Calculated properties

| crystal | space group | case | functional | remark | result |
|---|---|---|---|---|---|
| PrCoSi | P4/nmm | double counting: fixed, bands: r2scan, kelvin: 600 | r²SCAN+DMFT at 600 K with a fixed double counting, paramagnetic | 4f levels left out; 4f moments left out | PM-state E_gap (DMFT) 0.0 eV; largest screened local moment along one axis from paramagnetic DMFT 0.28 μ_B |
| Sc3Co2Pd4Sn3 | I4/mmm, tetragonal | double counting: fixed, bands: r2scan, kelvin: 600 | r²SCAN+DMFT at 600 K with a fixed double counting, paramagnetic | - | PM-state E_gap (DMFT) 0.0 eV; largest screened local moment along one axis from paramagnetic DMFT 0.53 μ_B; largest instantaneous local magnetic moment along one axis from DMFT 1.42 μ_B |
| VNiRh4Ga2 | P4/mmm | double counting: fixed, kelvin: 600 | PBEsol+DMFT at 600 K with a fixed double counting, paramagnetic | - | PM-state E_gap (DMFT) 0.0 eV; m*/m_band (DMFT) 1.40; DMFT electronic specific heat coefficient per formula unit 14.6 mJ/(mol K²); largest screened local moment along one axis from paramagnetic DMFT 0.30 μ_B; largest instantaneous local magnetic moment along one axis from DMFT 1.77 μ_B |
| TiZn2In | P4/mmm, tetragonal | - | PBEsol+DMFT at 600 K with a fixed double counting, paramagnetic | - | PM-state E_gap (DMFT) 0.0 eV; m*/m_band (DMFT) 1.25; DMFT electronic specific heat coefficient per formula unit 5.3 mJ/(mol K²); instantaneous local moment from dynamical mean-field theory 1.754 μ_B; long-lived local magnetic moment (DMFT) 0.24 μ_B |
| ScTiMn4 | R3m, rhombohedral | double counting: fixed, bands: r2scan, kelvin: 600 | r²SCAN+DMFT at 600 K with a fixed double counting, paramagnetic | - | PM-state E_gap (DMFT) 0.0 eV; largest screened local moment along one axis from paramagnetic DMFT 1.10 μ_B; largest instantaneous local magnetic moment along one axis from DMFT 2.39 μ_B |
| MgV6S12 | P2_1/m, monoclinic | double counting: fixed, bands: r2scan, kelvin: 600 | r²SCAN+DMFT at 600 K with a fixed double counting, paramagnetic | - | PM-state E_gap (DMFT) 0.0 eV; largest screened local moment along one axis from paramagnetic DMFT 0.91 μ_B; largest instantaneous local magnetic moment along one axis from DMFT 1.96 μ_B |
| Nb4VN6 | P-6c2 | double counting: fixed, bands: pbesol, kelvin: 600 | PBEsol+DMFT at 600 K with a fixed double counting, paramagnetic | - | PM-state E_gap (DMFT) 0.0 eV; m*/m_band (DMFT) 1.94; DMFT electronic specific heat coefficient per formula unit 33.5 mJ/(mol K²); largest screened local moment along one axis from paramagnetic DMFT 1.00 μ_B; largest instantaneous local magnetic moment along one axis from DMFT 1.89 μ_B |
| Fe2TiGa | I4/mmm | double counting: fixed, bands: r2scan, kelvin: 600 | r²SCAN+DMFT at 600 K with a fixed double counting, paramagnetic | - | PM-state E_gap (DMFT) 0.0 eV; largest screened local moment along one axis from paramagnetic DMFT 0.60 μ_B |
| FePdAu2 | P4/mmm | double counting: fixed, bands: r2scan, kelvin: 600 | r²SCAN+DMFT at 600 K with a fixed double counting, paramagnetic | - | PM-state E_gap (DMFT) 0.0 eV; largest screened local moment along one axis from paramagnetic DMFT 2.84 μ_B; largest instantaneous local magnetic moment along one axis from DMFT 2.92 μ_B |
| HfMnGe | Pnma, orthorhombic | double counting: fixed, bands: r2scan, kelvin: 600 | r²SCAN+DMFT at 600 K with a fixed double counting, paramagnetic | - | PM-state E_gap (DMFT) 0.0 eV; largest screened local moment along one axis from paramagnetic DMFT 2.07 μ_B; largest instantaneous local magnetic moment along one axis from DMFT 2.73 μ_B |
| CrCoSi | Pnma, orthorhombic | double counting: fixed, bands: r2scan, kelvin: 600 | r²SCAN+DMFT at 600 K with a fixed double counting, paramagnetic | - | PM-state E_gap (DMFT) 0.0 eV; long-lived local magnetic moment (DMFT) 1.73 μ_B; instantaneous local moment from dynamical mean-field theory 2.57 μ_B |
| CrFe3As4 | Pm, monoclinic | - | r²SCAN+DMFT at 600 K with a fixed double counting, paramagnetic | - | PM-state E_gap (DMFT) 0.0 eV; instantaneous local moment from dynamical mean-field theory 2.826 μ_B; long-lived local magnetic moment (DMFT) 2.27 μ_B |
| Ti3Ge | I-4, tetragonal | - | r²SCAN+DMFT at 600 K with a fixed double counting, paramagnetic | - | PM-state E_gap (DMFT) 0.0 eV; m*/m_band (DMFT) 1.21; DMFT electronic specific heat coefficient per formula unit 11.0 mJ/(mol K²); largest instantaneous local magnetic moment along one axis from DMFT 1.63 μ_B; largest screened local moment along one axis from paramagnetic DMFT 0.16 μ_B |
| Fe3CuAl4 | I4/mmm | double counting: fixed, bands: r2scan, kelvin: 600 | r²SCAN+DMFT at 600 K with a fixed double counting, paramagnetic | - | PM-state E_gap (DMFT) 0.0 eV; largest screened local moment along one axis from paramagnetic DMFT 0.51 μ_B; largest instantaneous local magnetic moment along one axis from DMFT 1.68 μ_B |
| Mn3Al2C | P4_132, cubic | double counting: fixed, bands: r2scan, kelvin: 600 | r²SCAN+DMFT at 600 K with a fixed double counting, paramagnetic | - | PM-state E_gap (DMFT) 0.0 eV; largest screened local moment along one axis from paramagnetic DMFT 1.10 μ_B; largest instantaneous local magnetic moment along one axis from DMFT 2.17 μ_B |
| Ba7Ru3Nb4O21 | R3, rhombohedral | double counting: following, bands: pbesol, kelvin: 600 | PBEsol+DMFT at 600 K, paramagnetic | - | PM-state E_gap (DMFT) 0.0 eV; m*/m_band (DMFT) 1.93; DMFT electronic specific heat coefficient per formula unit 116.6 mJ/(mol K²); largest screened local moment along one axis from paramagnetic DMFT 0.50 μ_B; largest instantaneous local magnetic moment along one axis from DMFT 1.38 μ_B |
| RaPd2P4 | I4/mmm, tetragonal | u: 2.1, j: 0.7, double counting: fixed, bands: pbesol, kelvin: 600 | PBEsol+DMFT at 600 K with U = 2.1 eV, J = 0.7 eV and a fixed double counting, paramagnetic | - | PM-state E_gap (DMFT) 0.0 eV; m*/m_band (DMFT) 1.00; DMFT electronic specific heat coefficient per formula unit 4.8 mJ/(mol K²); largest screened local moment along one axis from paramagnetic DMFT 0.01 μ_B; largest instantaneous local magnetic moment along one axis from DMFT 0.787 μ_B |
| La2MnRh4B4 | Fmmm, orthorhombic | double counting: fixed, bands: r2scan, kelvin: 600 | r²SCAN+DMFT at 600 K with a fixed double counting, paramagnetic | - | PM-state E_gap (DMFT) 0.0 eV; largest screened local moment along one axis from paramagnetic DMFT 1.37 μ_B; largest instantaneous local magnetic moment along one axis from DMFT 2.25 μ_B |
| Ti6Mn23 | Fm-3m, cubic | double counting: fixed, bands: pbesol, kelvin: 600 | PBEsol+DMFT at 600 K with a fixed double counting, paramagnetic | - | PM-state E_gap (DMFT) 0.0 eV; largest screened local moment along one axis from paramagnetic DMFT 2.60 μ_B; largest instantaneous local magnetic moment along one axis from DMFT 3.11 μ_B |
| Cr3CAs | Cmcm, orthorhombic | double counting: fixed, bands: r2scan, kelvin: 600 | r²SCAN+DMFT at 600 K with a fixed double counting, paramagnetic | - | PM-state E_gap (DMFT) 0.0 eV; largest screened local moment along one axis from paramagnetic DMFT 0.75 μ_B; largest instantaneous local magnetic moment along one axis from DMFT 2.06 μ_B |
| Ti3Mn2In | P3m1 | double counting: fixed, bands: pbesol, kelvin: 600 | PBEsol+DMFT at 600 K with a fixed double counting, paramagnetic | - | PM-state E_gap (DMFT) 0.0 eV; long-lived local magnetic moment (DMFT) 2.18 μ_B; largest instantaneous local magnetic moment along one axis from DMFT 2.84 μ_B |
| CoRh2 | P4_2/mnm, tetragonal | - | r²SCAN+DMFT at 600 K with a fixed double counting, paramagnetic | - | PM-state E_gap (DMFT) 0.0 eV; largest instantaneous local magnetic moment along one axis from DMFT 1.70 μ_B; largest screened local moment along one axis from paramagnetic DMFT 1.00 μ_B |
| Zr3Mn4Ge4 | Immm, orthorhombic | - | PBEsol+DMFT at 600 K with a fixed double counting, paramagnetic | - | PM-state E_gap (DMFT) 0.0 eV; largest instantaneous local magnetic moment along one axis from DMFT 2.97 μ_B; largest screened local moment along one axis from paramagnetic DMFT 2.46 μ_B |
| FeRu3 | P63/mmc | double counting: fixed, bands: pbesol, kelvin: 600 | PBEsol+DMFT at 600 K with a fixed double counting, paramagnetic | - | PM-state E_gap (DMFT) 0.0 eV; m*/m_band (DMFT) 1.39; DMFT electronic specific heat coefficient per formula unit 10.9 mJ/(mol K²); largest screened local moment along one axis from paramagnetic DMFT 0.53 μ_B; largest instantaneous local magnetic moment along one axis from DMFT 2.00 μ_B |
| Zr2TaC2 | C2/c, monoclinic | - | r²SCAN+DMFT at 600 K with a fixed double counting, paramagnetic | - | PM-state E_gap (DMFT) 0.0 eV; m*/m_band (DMFT) 1.02; DMFT electronic specific heat coefficient per formula unit 4.1 mJ/(mol K²); largest instantaneous local magnetic moment along one axis from DMFT 1.62 μ_B; largest screened local moment along one axis from paramagnetic DMFT 0.07 μ_B |
| Fe8Al3 | R-3m | - | PBEsol+DMFT at 600 K with a fixed double counting, paramagnetic | - | PM-state E_gap (DMFT) 0.0 eV; largest instantaneous local magnetic moment along one axis from DMFT 2.59 μ_B; largest screened local moment along one axis from paramagnetic DMFT 2.28 μ_B |
| inverse perovskite Ti3InC | - | - | PBEsol+DMFT at 600 K with a fixed double counting, paramagnetic | - | PM-state E_gap (DMFT) 0.0 eV; m*/m_band (DMFT) 1.26; DMFT electronic specific heat coefficient per formula unit 10.1 mJ/(mol K²); largest instantaneous local magnetic moment along one axis from DMFT 1.61 μ_B; largest screened local moment along one axis from paramagnetic DMFT 0.17 μ_B |
| La12Co6Pb | Im-3, cubic | - | r²SCAN+DMFT at 600 K with a fixed double counting, paramagnetic | - | PM-state E_gap (DMFT) 0.0 eV; m*/m_band (DMFT) 1.18; DMFT electronic specific heat coefficient per formula unit 19.5 mJ/(mol K²); largest instantaneous local magnetic moment along one axis from DMFT 1.40 μ_B; largest screened local moment along one axis from paramagnetic DMFT 0.12 μ_B |
| FeNb6O4 | P4/mmm, tetragonal | double counting: following, bands: r2scan, kelvin: 600 | r²SCAN+DMFT at 600 K, paramagnetic | - | PM-state E_gap (DMFT) 0.0 eV; largest screened local moment along one axis from paramagnetic DMFT 1.93 μ_B; largest instantaneous local magnetic moment along one axis from DMFT 2.48 μ_B |